{"compound": "Sr3SiO5", "space_group": "No. 130", "method": "r²SCAN", "mean linear thermal expansion (1000 K) [ppm/K]": 11.3}